| Compound | Space group | Case | Method | 3D migration barrier [eV] |
|---|---|---|---|---|
| cubic GaSb | F-43m, no. 216 | Al hopping between interstitial positions, zinc-blende, singly positive | HSE06 hybrid DFT | 1.79 |